Calculated properties

According to DFT-r2SCAN, trigonal C$_3$HfZr$_2$ (P3m1, #156) (under biaxial strain of -0.8% in the (0001) plane) has a min. optical phonon freq. at Γ (imag. as negative) of 71.64 cm-1.
At the DFT-HSE06 level, tetragonal NiPdSn (P4/nmm, #129) shows an enthalpy of formation of -0.44 eV atom⁻¹.
At the PET-OMAD-S (machine-learned potential) level, tetragonal PdRhSc$_2$ (P4/mmm, #123) shows a min. optical phonon freq. at Γ (imag. as negative) of 102.9 cm-1.
According to the study of a defect (r2SCAN+rVV10, against HSE06's band edges), the $\mathrm{Co_{Ga}}$ defect in CuAu-ordered In$_{0.5}$Ga$_{0.5}$Sb (P$\bar{4}$m2, #115) has a ΔH$_f$ of the defect at E$_F$ = E$_{VBM}$ + E$_g$/2 in its most favorable growth limit of 1.28 eV.